DFT results

PBE0 predicts that monoclinic ZnCdN<sub>4</sub>F<sub>4</sub> (C2/m, #12) (remark: doubtful: it includes the strain energy of another functional's geometry) has a ZnN<sub>2</sub>F<sub>2</sub>–CdN<sub>2</sub>F<sub>2</sub> mixing energy (C2/m endmembers as reference) of 7.664 meV/atom.